CaAgTi(PO4)3 [R3c] | r2SCAN | nearest-neighbour P–O distance 1.51 Å | nearest-neighbour Ti–O distance 1.91 Å | nearest-neighbour Ag–O distance 2.06 Å | nearest-neighbour Ca–O distance 2.36 Å
CdGaBr5 [C2/c] | r2SCAN+rVV10 | nearest-neighbour Ga–Br distance 2.33 Å | nearest-neighbour Cd–Br distance 2.66 Å
cubic Zn$_6$Ir [Fm-3m] | r2SCAN | nearest-neighbour Ir–Zn distance 2.64 Å
rhombohedral InNdBa$_3$S$_6$ [R-3c] | r2SCAN+rVV10 | nearest-neighbour In–S distance 2.64 Å | nearest-neighbour Nd–S distance 2.84 Å | nearest-neighbour Ba–S distance 3.16 Å
monoclinic CrBiCl$_6$ [C2] | r2SCAN+U+rVV10 | nearest-neighbour Cr–Cl distance 2.36 Å | nearest-neighbour Bi–Cl distance 2.70 Å
HoVO4 [I41/amd] | r2SCAN | nearest-neighbour V–O distance 1.71 Å | nearest-neighbour Ho–O distance 2.28 Å
monoclinic LiVO$_8$I$_2$ [P2$_1$/c] | r2SCAN | nearest-neighbour V–O distance 1.62 Å | nearest-neighbour I–O distance 1.79 Å | nearest-neighbour Li–O distance 2.03 Å
tetragonal AgPd$_3$Sr$_2$Sb$_4$ [P-4m2] | r2SCAN | nearest-neighbour Pd–Sb distance 2.64 Å | nearest-neighbour Ag–Sb distance 2.77 Å | nearest-neighbour Sr–Sb distance 3.52 Å